Computed values

GaSe0.375S0.625 in P6_3/mmc, random-alloy phase by HSE06 => gaps to the conduction edge at other points (K) 2.37 eV
Cu2ZnGe0.75Sn0.25S4 in I-42m, random alloy by HSE06 => gaps to the conduction edge at other points (zone-boundary point k = (0.5, 0.5, 0)) 1.77 eV
ZrGe0.5Si0.5O4 in I4_1/a, random-alloy phase by HSE06 => gaps to the conduction edge at other points (near k = (0.39, 0.39, 0.89)) 6.02 eV, gaps to the conduction edge at other points (near k = (0, 0, 0.64)) 6.13 eV
CuAl0.633Sc0.367O2 in P6_3/mmc, random-alloy phase by HSE06 => gaps to the conduction edge at other points (near k = (0.47, 0, 0)) 3.65 eV
La0.125Y0.875ScO3 in Pnma, random-alloy phase by HSE06 => gaps to the conduction edge at other points (near k = (0.05, 0.04, 0.25)) 6.28 eV, gaps to the conduction edge at other points (zone-boundary point k = (0.5, 0, 0.5)) 6.42 eV
Y0.667Sc5.333WO12 in R-3, random alloy by HSE06 => gaps to the conduction edge at other points (near k = (0.33, 0.5, 0.05)) 4.73 eV, gaps to the conduction edge at other points (near k = (0.53, 0.27, 0.07)) 4.74 eV, gaps to the conduction edge at other points (zone-boundary point k = (0, 1, 0.5)) 4.78 eV, gaps to the conduction edge at other points (near k = (0.47, −0.4, 0.17)) 4.86 eV